Computed values

formula & symmetry & system & method & remark & result \\
\hline
Lu3Os & Pnma & - & r²SCAN & - & plasma frequency 2.01 eV; v_F,rms 2.59 ×10⁵ m/s; electrical resistivity times electron MFP 34.5 ×10⁻¹⁶ Ω m²; lowest Drude plasma frequency 1.89 eV; Drude plasma energy (maximum over directions) 2.19 eV; resistivity–mean free path product along the best axis 29.6 ×10⁻¹⁶ Ω m² \\
Zr4PtCu & I422 & - & r²SCAN & - & average volume per atom 19.6 A^3/atom \\
3R-NbS2 & - & strained +2.25% in shear between [11-20] and [1-100] & optB88-vdW & - & lowest optical phonon frequency at Γ (imaginary shown as negative) 205.6 cm⁻¹ \\
Ba3PtS2 & Immm & evaluated at temperature T = 600 K & r2SCAN+rVV10 & - & upper cut-off frequency enclosing 50% of the integrated spectral thermal conductivity κ(ω) 36 cm⁻¹; upper cut-off frequency enclosing 90% of the integrated spectral thermal conductivity κ(ω) 85 cm⁻¹ \\
Li2BaSrSb2 & P-3m1 & - & GGA-PBEsol & doubtful & ε_s 27.1 \\
La3Ni4P4 & Immm & - & r²SCAN & - & phosphorus 3p band centre (filled states only, Fermi level at zero) -4.01 eV \\
CaMgBi & I4/mmm & - & r2SCAN+rVV10 & - & 11 component of the elastic stiffness tensor in Voigt notation 81.3 GPa; 12 component of the elastic stiffness tensor in Voigt notation 34.7 GPa; 13 component of the elastic stiffness tensor in Voigt notation 15.7 GPa; 33 component of the elastic stiffness tensor in Voigt notation 90.0 GPa; 44 component of the elastic stiffness tensor in Voigt notation 22.7 GPa; 66 component of the elastic stiffness tensor in Voigt notation 42.5 GPa \\
ZrTaAl4 & F-43m & - & r²SCAN & - & optical dielectric constant (real part, 633 nm) 8.2; dielectric loss factor ε″ at 633 nm wavelength 27 \\
Pb3Sn on amorphous ZrO2 & - & - & r²SCAN & a learned potential made the glass; this method failed a lab check: effective work function on HfO₂ & EWF 4.241 eV \\
NbMoN2 & Pmc21 & - & AM05 & - & theoretical energy gap 0.00 eV \\
Nb2IrAl3 & P63/mmc & - & r²SCAN & - & net magnetization 0.00 μB/atom \\
rhombohedral Ca3SiO5 & R3m & neutral O vacancy, site 3a at 0 0 0.16, O-rich & r²SCAN & Another defect let the crystal relax to a form that is 6 meV per atom lower, so the crystal is unstable at 0 K, and these numbers are for the undistorted form & unrelaxed formation energy E_f 6.26 eV; change in net magnetisation 0.0 μ_B \\
Ba2La2TeS3 & Cm & - & r²SCAN & - & formation energy -2.27 eV/atom \\
FeAgO4 & I-4 & -0.8% biaxial strain in the (100) plane & r2SCAN+rVV10 & - & density of states N(E) averaged over approximately E_F ± 0.2 eV 0.343 states/eV per atom; near-E_F spin polarization 60.74 %; maximum atom-resolved spin moment 1.099 μ_B \\
InSbTeSe2 & R3m & (0001)-oriented surface & r²SCAN & - & surface energy per unit area 0.08 J/m² \\
Tb2Fe2Si2C & C2/m & - & r²SCAN & - & first-neighbor distance r(Fe–C) 1.79 Å; first-neighbor distance r(Fe–Si) 2.30 Å; first-neighbor distance r(Tb–C) 2.58 Å \\